DFT results

Q: What does r2SCAN meta-GGA give for InAu2AsTe4 in P1?
A: The min. optical phonon freq. at Γ (imag. as negative) is 18.51 1/cm.

Task: estimate the DFT (PBEsol) result for TaSi5Mo2Ru4 in I4/mmm, no. 139.
Answer: min. optical phonon freq. at Γ (imag. as negative) 93.27 1/cm